DFT results

Sc$_8$CN$_3$S$_3$ (No. 166) by r2SCAN => volume of the conventional unit cell (hexagonal axes, Z = 3) 677.2 Å³, volume per atom 15.05 Å³
Pt3Cd7 (Im-3m) by PBEsol => volume of the conventional unit cell (40 atoms) 828.4 Å³, volume per atom 20.71 Å³
GeO2 (C2) by r2SCAN => volume of the conventional unit cell 388.6 Å³, number of atoms in the cell 24
Na$_4$Ga$_3$Ge (No. 25) by r2SCAN => volume of the conventional unit cell 210.7 Å³, number of formula units Z 1
Zn$_2$GaSbSe$_2$ (No. 156) by r2SCAN+rVV10 => volume of the conventional unit cell 147.4 Å³, number of atoms in the cell 6
GaAlNP (Pmm2) by PET-OMat-S (machine-learned potential) => volume of the conventional unit cell (4 atoms) 61.97 Å³
Lu3AlN (Pm-3m) by MACE-MPA-0 (machine-learned potential) => volume of the conventional unit cell 99.97 Å³, number of atoms in the cell 5, volume per atom 19.99 Å³
MgV$_4$O$_5$ (No. 160) by r2SCAN+U => volume of the conventional unit cell (hexagonal axes, 60 atoms) 595.8 Å³
zinc-blende CdS by r2SCAN+D3(BJ) => volume of the conventional unit cell (Z = 4) 200.6 Å³
PbNiHfO$_4$ (No. 107) by rVV10 => volume of the conventional unit cell (14 atoms) 183.5 Å³
La$_3$SnSi (No. 65) by r2SCAN => volume of the conventional unit cell 624.6 Å³, number of atoms in the cell 20
CH$_7$F$_5$N$_4$Zr (No. 62) by r2SCAN+rVV10 => volume of the conventional unit cell 705.6 Å³, number of atoms in the cell 72, volume per atom 9.800 Å³
Ti$_2$N (No. 164) by r2SCAN => volume of the conventional unit cell (3 atoms) 36.99 Å³
ZrTiCu (I4mm) by r2SCAN => volume of the conventional unit cell (6 atoms) 103.3 Å³, volume per atom 17.21 Å³
Hf$_2$WSi$_2$Ge (No. 65) by r2SCAN+SOC => volume of the conventional unit cell (12 atoms) 198.3 Å³
LuSbBr$_6$ (No. 5) by MACE-MPA-0+D3(BJ) (machine-learned potential) => volume of the conventional unit cell (16 atoms) 531.5 Å³
IrSb$_2$O$_6$ (No. 136) by r2SCAN => volume of the conventional unit cell 216.9 Å³, number of atoms in the cell 18
Sr$_6$Bi$_2$AsI$_3$ (No. 12) by r2SCAN+rVV10 => volume of the conventional unit cell 928.8 Å³, number of atoms in the cell 24
Sr$_2$MnO$_3$ (No. 71) by HSE06 => volume of the conventional unit cell 177.5 Å³, number of formula units Z 2, volume per atom 14.79 Å³
Mg2NiIr (Fm-3m) by LDA => volume of the conventional unit cell (16 atoms) 218.7 Å³, volume per atom 13.67 Å³
Nb2O5 (P21/c) by r2SCAN => volume of the conventional unit cell (14 atoms) 174.4 Å³
ZrSiC2 (P63mc) by SevenNet-0 (machine-learned potential) => volume of the conventional unit cell (8 atoms) 107.1 Å³
GaAlWO$_6$ (No. 163) by MACE-MPA-0 (machine-learned potential) => volume of the conventional unit cell 187.1 Å³, number of formula units Z 2
BaCeNiS3 (Cmcm) by r2SCAN => volume of the conventional unit cell 559.7 Å³, number of formula units Z 4
hexagonal LaCl$_3$ by PET-MAD-S 1.6 (machine-learned potential) => volume of the conventional unit cell 215.5 Å³, number of atoms in the cell 8
SnNi$_2$Se$_3$ (No. 164) by SevenNet-l3i5 (machine-learned potential) => volume of the conventional unit cell (12 atoms) 245.0 Å³, volume per atom 20.41 Å³
Ta$_4$N (No. 221) by PBEsol => volume of the conventional unit cell 76.84 Å³, number of formula units Z 1
Dy$_5$SiS$_5$ (No. 8) by r2SCAN => volume of the conventional unit cell (22 atoms) 521.6 Å³
Zr2Fe3Ni (R-3m) by r2SCAN => volume of the conventional unit cell (hexagonal axes, Z = 3) 261.2 Å³, volume per atom 14.51 Å³
hexagonal C40 TiSi$_2$ by r2SCAN => volume of the conventional unit cell (Z = 3) 125.8 Å³
Cu$_2$BiSbS$_2$H$_4$ (No. 38) by r2SCAN => volume of the conventional unit cell 329.2 Å³, number of atoms in the cell 20
W$_2$RuNi (No. 123) by r2SCAN => volume of the conventional unit cell (Z = 1) 55.79 Å³